DFT results

Formula & Space group & Case & Functional & Remark & Result \\
\hline
CuYBaTe$_3$ & No. 63 & V$_\text{Cu}$ center & HSE06 & - & (0/-) acceptor level above the valence band 0.02 eV; (0/-) acceptor level below the conduction band 1.14 eV \\
alpha-Al2O3 & R-3c & N on O's site next to a vacancy of O & HSE06 & - & (+/0) donor level above the valence band 4.09 eV; (+/0) donor level below the conduction band 4.02 eV; (0/-) acceptor level above the valence band 4.66 eV; (0/-) acceptor level below the conduction band 3.45 eV \\
MgSeO$_4$ (magnesium selenate) & No. 62 & N$_\text{O}$ center, 4c site (0.12, 0.25, 0.79) & r2SCAN with HSE06 band edges & further charges may be stable & (0/-) acceptor level above the valence band 2.71 eV; (0/-) acceptor level below the conduction band 2.91 eV \\
alpha-gallium mononitride & - & Ga$_\text{i}$ center & DD-RSH-CAM & further charges may be stable & (3+/2+) triple donor level above the valence band 2.53 eV; (3+/2+) triple donor level below the conduction band 1.10 eV; (2+/+) double donor level above the valence band 2.93 eV; (2+/+) double donor level below the conduction band 0.70 eV; (+/0) donor level above the valence band 3.60 eV; (+/0) donor level below the conduction band 0.03 eV \\
olivine-type Mg$_2$GeS$_4$ & - & Li$_\text{Mg}$ center, 4c site (0.23, 0.25, 0.5) & r2SCAN with HSE06 band edges & further charges may be stable & (+/-) transition level above the valence band 0.71 eV; (+/-) transition level below the conduction band 2.78 eV \\
Hf$_3$GeO$_8$ & No. 215 & Sb$_\text{Ge}$ center & HSE06 & - & (+/-) transition level above the valence band 4.19 eV; (+/-) transition level below the conduction band 1.92 eV \\
ordered Mg$_{0.8}$Hg$_{0.2}$S & No. 160 & Hg$_\text{S}$ center, on the 3a site, fractional coordinates 0, 0, 0.95 & DD-RSH-CAM & further charges may be stable & (2+/0) transition level above the valence band 1.95 eV; (2+/0) transition level below the conduction band 1.21 eV; (0/2-) transition level above the valence band 2.98 eV; (0/2-) transition level below the conduction band 0.18 eV \\
cubic tripotassium antimonide & - & Sm$_\text{K}$ center & HSE06 & further charges may be stable; 4f levels left out & (2+/+) double donor level above the valence band 1.42 eV; (2+/+) double donor level below the conduction band 0.05 eV; (+/0) donor level above the valence band 1.46 eV; (+/0) donor level below the conduction band 0.01 eV \\
perovskite barium zirconium trisulfide & - & La$_\text{Ba}$ center & r2SCAN+rVV10 with HSE06 band edges & - & (+/0) donor level above the valence band 1.81 eV; (+/0) donor level below the conduction band 0.00 eV \\
Li$_2$Ti$_6$O$_{13}$ (lithium hexatitanate) & No. 12 & N$_\text{O}$ center, Wyckoff 4i, at 0.3 0 0.57 in direct coordinates & r2SCAN with HSE06 band edges & further charges may be stable & (3+/-) transition level above the valence band 1.81 eV; (3+/-) transition level below the conduction band 2.82 eV \\
PbFCl-type NdSF & - & S$_\text{F}$ center & DD-RSH-CAM & 4f levels left out & (+/-) transition level above the valence band 1.36 eV; (+/-) transition level below the conduction band 1.28 eV \\
CaSb10O10S6 & C2/c & Sn on Sb's site, site 8f at 0.23 0.41 0.13 & HSE06 & The perfect crystal gains by a distortion that a defect or a carrier set off in another calculation, so it is probably unstable at 0 K, and these numbers are for the undistorted form & (+/-) transition level above the valence band 0.93 eV; (+/-) transition level below the conduction band 1.58 eV \\